Simulation summary

Task: estimate the r2SCAN+SOC result for TiZn2Al [P4/mmm].
Answer: formation energy -0.36 eV per atom

Task: estimate the r2SCAN result for Lu6IrO12 [R-3].
Answer: formation energy -3.23 eV per atom

Task: estimate the r2SCAN+rVV10 with HSE06 band edges result for tetragonal MgF2 (110) contacted by cubic Yb (110) (remark: this method failed a lab check: a barrier's change between two metals on one substrate).
Answer: electron barrier 1.56 eV and hole barrier 8.07 eV

Task: estimate the HSE06 result for rhombohedral PbSnTe2 [#166].
Answer: calculated least direct gap 0.66 eV and calculated band gap with spin-orbit coupling 0.06 eV

Q: What does r2SCAN give for tetragonal MnAuZn [#107]?
A: The nearest neighbours (Au–Zn) is 2.74 Å and the nearest neighbours (Mn–Zn) is 2.75 Å.

Q: What does r2SCAN+rVV10 give for rhombohedral GdBiSe3 [#160]?
A: The sizes of spin moments (with spin-orbit coupling, Gd) is 6.95 μB.

Task: estimate the r2SCAN result for the (100) surface of Pu2Ni2In [P4/mbm] (10.6 Å film) (remark: not the ground state).
Answer: net magnetic moment 2.05 μB per atom

Q: What does r2SCAN+rVV10 give for orthorhombic LaSnBi [#63]?
A: The ratio of the second-greatest to the greatest of the three principal plasma energies is 0.92, the share of sunlight that a flat surface absorbs is 42 %, the transmittance of daylight through a film 10 nm thick is 31 %, the plasmonic quality −ε1/ε2 at 1064 nm is 0.50, the reflectance at 1064 nm is 69 % and the contrast of the reflectance between polarisations at 1064 nm is 30 points.

Task: estimate the r2SCAN+rVV10 result for cubic CuBe [#221].
Answer: formation energy -0.11 eV per atom

Task: estimate the r2SCAN+U result for KCdCrF6 [P-31c].
Answer: hole mass (in the ab plane) 40 m_e

Q: What does r2SCAN with HSE06 band edges give for Cr_Ge in tetragonal Ca4GeP4 [#137] (optimal growth conditions for forming the defect) (remark: further charges may be stable)?
A: The formation energy with Fermi level at valence band top (charge +2) is -0.17 eV, the formation energy with Fermi level at valence band top (charge +1) is -0.20 eV and the formation energy with Fermi level at valence band top (charge 0) is 0.17 eV.

Q: What does r2SCAN+rVV10 give for Tl3InGa2I6 [C2/m]?
A: The formation energy is -0.51 eV per atom.

Q: What does r2SCAN give for orthorhombic CeFeH5 [#71]?
A: The mean Bader basin volume (Ce) is 17.7 Å³, the mean Bader basin volume (Fe) is 11.1 Å³ and the mean Bader basin volume (H) is 5.8 Å³.

Q: What does r2SCAN give for orthorhombic Sc2CoNiGa [#44]?
A: The elastic constant (C44) is 22.4 GPa, the elastic constant (C55) is 69.3 GPa and the elastic constant (C66) is 47.3 GPa.

Q: What does r2SCAN give for orthorhombic Y2ReC2 [#62]?
A: The formation energy is -0.55 eV per atom.

Task: estimate the r2SCAN+U result for orthorhombic Cs2NaPuBr5 [#36].
Answer: energy above hull 17 meV/atom and density 4.44 g/cm³

Q: What does r2SCAN give for the (11-3) surface plane of Ca2FeIrO6 double perovskite?
A: The surface energy is 1.39 J/m².

Q: What does r2SCAN+rVV10 give for Ag2ScTe3 [C2/m]?
A: The volume is 27.4 Å³ per atom.

Task: estimate the r2SCAN result for trigonal SrCaCu2Ge2 [#164].
Answer: absorption of a small sphere in water (400 to 700 nm) 37 μm²/μm³ and absorption of a small sphere in water (700 to 1350 nm) 5.1 μm²/μm³

Q: What does r2SCAN+U give for WMoF6 [R-3]?
A: The Curie temperature is 43 K, the mean field temperature is 60 K, the Curie Weiss temperature is -57 K and the magnon bandwidth is 11 meV.

Q: What does HSE06 + SOC give for the CdTe/CdxMg1−xTe (x = 0.6875) interface on a (001) CdTe substrate?
A: The electron barrier from the first layer into the second is 0.274 eV, the hole barrier from the first layer into the second is 0.185 eV, the calculated first layer's gap is 1.266 eV and the calculated second layer's gap is 1.725 eV.

Task: estimate the PBEsol result for tetragonal Ta4Ag [#87].
Answer: bulk modulus 189 GPa

Q: What does LDA give for CaCd2Zn2Te5 [Imm2]?
A: The formation energy is -0.56 eV per atom.

Task: estimate the r2SCAN+rVV10 result for Rb2Y2Te3Se [P3m1].
Answer: mean electron effective mass 0.54 electron masses